[DFT-LDA] Ag2ZnSiS2TeSe (Cm): unit cell volume = 358.1 Å³, number of formula units Z = 2, volume per atom = 22.38 Å³
[PET-OMat-S (machine-learned potential)] Zr3WO8 (P1): unit cell volume = 143.5 Å³, number of atoms in the cell = 12
[DFT (PBEsol)] PtCuAl3 (Imm2): unit cell volume = 142.8 Å³, number of formula units Z = 2
[r²SCAN50+SOC] MgZn2CdS2Se2 (Pm): unit cell volume = 185.0 Å³, number of atoms in the cell = 8
[r²SCAN+rVV10] Bi2CdS4 (C2/m): unit cell volume (Z = 4) = 682.6 Å³
[PET-OMAD-S (machine-learned potential)] Ba2GeO4 (I4/mmm): unit cell volume = 205.9 Å³, number of atoms in the cell = 14
[DFT-LDA] Cu3AlGa2O6 (C2/m): unit cell volume (24 atoms) = 246.0 Å³
[r2SCAN meta-GGA] Cs4KMg3F12 (Im-3m): unit cell volume (40 atoms) = 665.6 Å³
[r2SCAN meta-GGA] LuNbCo4 (F-43m) (remark: doubtful: the cells may be in different spin or electronic states, so their differences needn't come from the stated change): unit cell volume = 315.4 Å³, number of atoms in the cell = 24
[DFT (PBEsol)] DyMnSb2 (P4/nmm): unit cell volume = 179.8 Å³, number of formula units Z = 2
[DFT (PBE)] Ge3Si3N8 (P-6): unit cell volume = 162.7 Å³, number of atoms in the cell = 14
[DFT-LDA] PbCdSn2Se4 (C2/m): unit cell volume = 409.0 Å³, number of formula units Z = 2
[HSE06 hybrid DFT] NaLiHSiB3O8 (P2_1/c): unit cell volume (Z = 4) = 598.8 Å³
[DFT (PBE)] K4Cl (P-3m1): unit cell volume (Z = 1) = 286.2 Å³
[r²SCAN+U] Ba4FePu3O12 (P-1): unit cell volume (Z = 1) = 319.2 Å³
[DFT (PBEsol)] FeSb2 (I4/mcm) (remark: not the ground state): unit cell volume (12 atoms) = 227.8 Å³